Ca11Al14O32 in C2, monoclinic | r²SCAN | conventional cell volume 1726 Å³ | number of formula units Z 2
TaNbCu3Al3 in P4mm, tetragonal | AM05 | conventional cell volume 116.0 Å³ | number of formula units Z 1
PO2 in P21/m, monoclinic | r2SCAN+rVV10 | conventional cell volume 300.2 Å³ | number of formula units Z 8 | volume per atom 12.51 Å³
Ga2SbBi in I-42d, tetragonal | PET-OMat-S (machine-learned potential) | conventional cell volume (Z = 4) 509.5 Å³